compound, space group, system, functional, V/N [A^3/atom]
Nb-Ir compound Nb4Ir5, I4/mmm, -, MACE-MPA-0 (machine-learned potential), 16.1
Al3BP4, Cm, -, DFT (PBEsol), 18.0
Ca2GaSi3, Pmm2, -, mBEEF, 21.2
cubic aluminum monophosphide, -, -0.8% equibiaxial strain in (111), GFN1-xTB (tight binding), 21.3
Hf2(CN2)N2, P-3m1, -, r2SCAN meta-GGA, 12.3
ZnScTe (zinc scandium telluride), R-3m, -, r2SCAN+rVV10, 25.5
La3ZnN (lanthanum zinc nitride), P4/mbm, -, r2SCAN+rVV10, 25.6
Zr3TaN2 (zirconium tantalum nitride), Cmcm, -, r2SCAN meta-GGA, 15.3
PbGe3Si8, P3m1, -, DFT-LDA, 21.3
CaNi4O8, R-3m, -1% uniaxial strain along [0001], HISS, 11.6
TlAlPAs, R3m, -, SCAN+rVV10, 24.6
Mo2Ir, P-6m2, -, DFT (PBEsol), 14.9
ScMo2O6, P21/c, -, HSE06 hybrid DFT, 11.3
Mg-In-Ga compound MgIn9Ga2, P4/mmm, -, r2SCAN meta-GGA, 24.3
Pt-Ag compound Pt3Ag7, C2/m, -0.75% equibiaxial strain in (001), DFT (PBEsol), 15.9
La2Si2ON4, P2_1, -, DFT (PBEsol), 13.6